First-principles data

formula & theory & result \\
\hline
InAs/In0.5Al0.5As0.75Sb0.25 heterojunction, (001) orientation, at the in-plane lattice constant of In0.875Al0.125As & HSE06 + spin-orbit coupling & conduction band offset ΔEc (positive if lower in InAs) 0.702 eV; valence band offset ΔEv (positive if lower in In0.5Al0.5As0.75Sb0.25) 0.0141 eV; computed band gap of InAs 0.308 eV; computed band gap of In0.5Al0.5As0.75Sb0.25 1.02 eV \\
ZnS0.25Se0.25Te0.5/Hg0.3125Mg0.6875S0.875Te0.125 heterojunction, (001) orientation, at the in-plane lattice constant of Zn0.125Cd0.875S & HSE06 + spin-orbit coupling & conduction band offset ΔEc (positive if lower in ZnS0.25Se0.25Te0.5) -0.773 eV; valence band offset ΔEv (positive if lower in Hg0.3125Mg0.6875S0.875Te0.125) 0.806 eV; computed band gap of ZnS0.25Se0.25Te0.5 2.059 eV; computed band gap of Hg0.3125Mg0.6875S0.875Te0.125 2.092 eV \\
Si1−xSnx (x = 0.0625)/Si1−xGex (x = 0.6875) heterojunction, (001) orientation, at the in-plane lattice constant of Si0.5Ge0.5 & HSE06 + spin-orbit coupling & conduction band offset ΔEc (positive if lower in Si0.9375Sn0.0625) 0.421 eV; valence band offset ΔEv (positive if lower in Si0.3125Ge0.6875) -0.388 eV; computed band gap of Si0.9375Sn0.0625 0.859 eV; computed band gap of Si0.3125Ge0.6875 0.892 eV \\
GaSb/InP heterojunction, (001) orientation, at the in-plane lattice constant of InAs0.5P0.5 & HSE06 + spin-orbit coupling & conduction band offset ΔEc (positive if lower in GaSb) -0.530 eV; valence band offset ΔEv (positive if lower in InP) 1.04 eV; computed band gap of GaSb 0.688 eV; computed band gap of InP 1.20 eV \\